According to hybrid DFT (HSE06), LaAgOSe in P4/nmm, No. 129 has a calculated widest gap near the Fermi level of 2.181 eV and a calculated gap between filled and empty levels of 2.181 eV. According to r²SCAN+SOC, Zn substituting for In (site 1 of 5) in In5Ga2AlN8 in P3m1 (1 in 20) has a calculated widest gap near the Fermi level of 0.580 eV and a calculated gap between filled and empty levels of 0.000 eV. At the DFT-PBEsol level, a neutral Al-on-In antisite defect (site 1 of 2) in indium aluminum nitride (In2AlN3) in P6_3mc, No. 186 (periodic cell with 48 atoms) shows a calculated widest gap near the Fermi level of 0.508 eV and a calculated gap between filled and empty levels of 0.508 eV. At the mBJ level, AgCuGa2Se2Te2 in C2 shows a calculated widest gap near the Fermi level of 1.024 eV and a calculated gap between filled and empty levels of 1.024 eV.